Computed values

compound, space group, theory, result
Ag₂SiS₃, "P2₁/c, #14", r²SCAN, "slope of Eg versus pressure 20.3 meV/GPa; theoretical volume deformation potential of the band gap aV -0.84 eV; theoretical direct band gap deformation potential ∂Eg,dir/∂ln V -0.78 eV; inverse volume compressibility 41.2 GPa"
CaCoIrB₂, "I4̄m2, #119", r²SCAN, EFG Vzz (B) 1.33 ×10²¹ V/m²; asymmetry parameter of the electric field gradient at B 0.41; absolute value of the nuclear quadrupole coupling constant of boron 1.31 MHz; highest B NQR frequency 0.671 MHz
Pd₅AuZn₄, "P4/mmm, #123", r²SCAN, absorption cross section per unit volume of a small sphere in water from 400 to 700 nm 24 μm²/μm³; absorption cross section per unit volume of a small sphere in water from 700 to 1350 nm 4.6 μm²/μm³
BaPb3S4, Cmmm, r2SCAN+rVV10, energy above the convex hull 15 meV per atom; atomisation energy per atom 4.08 eV atom⁻¹; density 6.63 g cm⁻³; formation energy with SOC -1.006 eV atom⁻¹
Cs₂RhBr₅, "I4mm, #107", r2SCAN+rVV10, energy above the convex hull 105 meV per atom; atomisation energy per atom 3.10 eV atom⁻¹; density 4.36 g cm⁻³
Pd₂AsTe, "P2₁/c, #14", r²SCAN, partial DOS of Pd 4d states at EF per eV and Pd atom 0.34; partial DOS of As 4s states at EF per eV and As atom 0.082; partial DOS of As 4p states at EF per eV and As atom 0.50; partial DOS of Te 5s states at EF per eV and Te atom 0.031; partial DOS of Te 5p states at EF per eV and Te atom 0.52
Ti₂Te₃, "P2₁/m, #11", r2SCAN+rVV10, density of states at the Fermi energy including spin-orbit interaction 0.44 per eV per atom
GeAsSe, "Pnna, #52", HSE06+D3, net spin moment 0.00 μ_B/atom
Nb₂V₂C₃, "C2/m, #12", r2SCAN with the coupling to phonons, "Sommerfeld coefficient γ (r2SCAN, SOC-corrected where applicable) 11.52 mJ/(mol K²)"
Y₄NiTe₂Se, "P2/m, #10", r2SCAN+rVV10, intensity reflection coefficient at 450 nm 30 %; intensity reflection coefficient at 550 nm 28 %; intensity reflection coefficient at 633 nm 29 %; intensity reflection coefficient at 650 nm 28 %
BaS₆, "Pbca, #61", r2SCAN+rVV10, energy above the convex hull 92 meV per atom; atomisation energy per atom 3.62 eV atom⁻¹; density 3.12 g cm⁻³
Mo₃Zn₃N, "Fd3̄m, #227", r²SCAN, bulk modulus B0 233 GPa